DFT results

According to DFT (r2SCAN), Pd4Au3Bi2 in C2/m has an interband contribution to ε2 at 0.5 eV of 93, an interband contribution to ε2 at 0.75 eV of 46, an interband contribution to ε2 at 1 eV of 25, an interband contribution to ε2 at 1.25 eV of 22, an interband contribution to ε2 at 1.5 eV of 24 and an interband contribution to ε2 at 2 eV of 17.
At the r²SCAN+rVV10 level, a (001)-oriented surface of BeSr₂Sb₂ in Pmmn shows a γ_surf of 0.60 J/m².
At the r²SCAN shifted to the HSE06 gap level, GaNaF₄ in Pbcn shows a direct absorption onset at α = 1 μm⁻¹ of 7.99 eV, a calculated energy difference ΔE (absorption onset minus band gap) of 0.11 eV, a direct absorption onset at α = 10 μm⁻¹ of 8.97 eV, an absorption coefficient at 589 nm from direct transitions of 0.00 per μm and an ideal solar cell efficiency for a 0.5 μm thick absorber with direct absorption only of 0.0 %.
According to PBE0, F on O's site next to a vacancy of Hf in monoclinic HfO2 in P21/c (remark: the host may rearrange around F_O–v_Hf(0); the host may rearrange around F_O–v_Hf(-1)) has a trap level Et − Ev (0/−) of 2.16 eV.
According to DFT (r2SCAN), Ru₇TiO₁₆ in Immm has a max. atomic moment of 0.91 μ_B, a magnetization of 0.09 T and an absolute value of the spin polarization at EF of 2 %.
At the AM05 level, CuNiRh in P4mm (remark: doubtful: it includes the strain energy of another functional's geometry) shows a ΔEf of 0.11 eV per atom.
According to DFT (r2SCAN), Zn₂AuCa₂As₃ in P6₃/mmc has a Vzz at the Ca nucleus of 0.01 ×10²¹ V/m², a Vzz at the Zn nucleus of -0.94 ×10²¹ V/m², a Zn-site field-gradient asymmetry parameter of 0.00, a magnitude of CQ(Zn) of 2.78 MHz and a frequency of the uppermost Zn NQR line of 0.834 MHz.
At the r²SCAN+U level, NpK₂I₄Cl₂ in C2/m shows a Np–Cl nearest-neighbor distance of 2.59 Å, a Np–I nearest-neighbor distance of 3.01 Å and a K–Cl nearest-neighbor distance of 3.19 Å.
At the DFT (r2SCAN) level, orthorhombic tungsten monoboride shows a longest W–neighbour distance in the first coordination sphere of 2.483 Å.
According to hybrid DFT (HSE06), a (010)-oriented surface of PbLi₃KO₄ in P1̄ (top layer K, then O, from the bulk band edges) has a surface electron affinity (EA) of 2.09 eV.
According to DFT (r2SCAN), Nb₅Sr₃O₁₅ in P4/mbm has a resistivity × MFP, worst axis of 122 ×10⁻¹⁶ Ω m².
According to r²SCAN+rVV10, Ag2CuCdBr6 in P1 has a Cu–Br nearest-neighbor distance of 2.45 Å, a Cd–Br nearest-neighbor distance of 2.65 Å and an Ag–Br nearest-neighbor distance of 2.68 Å.
According to DFT (r2SCAN), InF2 in C2/c has a high-frequency edge of the phonon DOS of 540 cm^-1, a mean vibrational frequency of 210 cm^-1, a Debye temperature from the first moment of the phonon density of states of 402 K, a largest phonon band gap of 22 cm^-1, a ZPE of 39.0 meV/atom and an isochoric specific heat capacity (298 K) of 0.438 kJ/(kg K).
At the DFT (r2SCAN) level, AlGa₄Ni₃La₂ in P4̄m2 shows a cell volume per atom of 18.0 Å³/atom.
According to DFT (r2SCAN), CrGeON in P4/mmm has an interband contribution to ε2 at 0.5 eV of 27, an interband contribution to ε2 at 0.75 eV of 13, an interband contribution to ε2 at 1 eV of 8.8, an interband contribution to ε2 at 1.25 eV of 8.2, an interband contribution to ε2 at 1.5 eV of 3.6 and an interband contribution to ε2 at 2 eV of 1.5.
According to DFT (r2SCAN), Cu₂NiSnS₄ (copper nickel tin sulfide) in C2 has a d ln μ/d ln V of the magnetic moment μ of 0.58 and a bulk modulus (K) of 75.9 GPa.
According to DFT (r2SCAN), In₅ZnS₈ in F4̄3m has a total e–ph coupling constant of 0.53, a partial λ of the lowest three phonon branches relative to λ_tot of 25 %, a SC transition temperature (Tc) of 1.2 K, a superconducting critical temperature Tc (anisotropic calculation) of 1.3 K, a superconducting transition temperature from the McMillan formula of 1.5 K and an Allen–Dynes Tc of 1.6 K.
According to DFT (r2SCAN), In₃ScS₆ in R3 (T/K = 300) has a median free path of the heat carriers of 57 nm, a median group velocity of heat-carrying phonons of 2.4 km s⁻¹ and a median τ of heat-carrying phonons of 19 ps.
According to r²SCAN+U, MnTeO₄ in P2/c has a modulus of rigidity of 63.9 GPa, a Young's modulus of 166 GPa, a Poisson coefficient of 0.30, a calculated density of 5.77 g/cm^3, a bulk modulus (K) of 136 GPa and a universal anisotropy of 0.36.
At the r²SCAN+rVV10 level, C₁₈H₁₂FNO₃ in P1̄ shows a mean atoms-in-molecules (AIM) charge on C of 0.24 e, a mean atoms-in-molecules (AIM) charge on H of 0.08 e, a mean atoms-in-molecules (AIM) charge on O of -1.15 e, a mean atoms-in-molecules (AIM) charge on N of -1.19 e and a mean atoms-in-molecules (AIM) charge on F of -0.70 e.
At the hybrid DFT (HSE06) level, NiPdF₆ in R3̄ (sheared by +1.5% between the [0001] and [112̄0] axes) shows a minimum optical phonon frequency ω_min at the Γ point (imaginary modes negative) of 137.7 cm^-1.
According to DFT (r2SCAN), V_Ca⁰ in Bi₂Ca₄O₉ in P3̄c1 (under Ca-rich growth conditions, lattice site 4d (1/3, 2/3, 0.31)) has a Δμ_tot of 0.0 μ_B.
At the DFT (r2SCAN) level, Zr₄SiC₂P in P6̄m2 (remark: metallic, and in good metals electrons carry most of the heat) shows a κe (Wiedemann–Franz, 300 K) of 16 W/m-K, a bulk/shear modulus ratio of 1.48, a longitudinal acoustic velocity of 7.39 km s⁻¹, a shear wave velocity of 4.41 km s⁻¹, a mean sound velocity vm of 4.88 km s⁻¹, a Debye temperature θD of 576 K and a theoretical minimum κL of 1.4 W/m-K.
At the PBEsol+D3(BJ) level, AuCs₂As in Cmcm shows a directionally averaged hole effective mass (harmonic mean) of 0.847 mₑ.